Calculated properties

Within r2SCAN+rVV10, CuNpI6 (C2/m) is found to have a conventional cell volume (16 atoms) of 616.3 Å³.